Computed values

At the r2SCAN meta-GGA level, the (10-10) surface of MnFe3 [P63/mmc] (ending in MnFe over 2 Fe) shows a moment within spheres of topmost atoms (Mn) of 4.18 μB and a moment within spheres of topmost atoms (Fe) of 2.91 μB.